DFT results

Task: estimate the r2SCAN+rVV10 result for K3GaSe3 in C2/m.
Answer: minimum Ga–Se interatomic distance 2.36 Å and minimum K–Se interatomic distance 3.12 Å

Task: estimate the MACE-MPA-0 (machine-learned potential) result for RuV2Ti2 in R-3m.
Answer: lowest q = 0 optical phonon frequency ν_opt (minus sign if imaginary) 134.1 cm⁻¹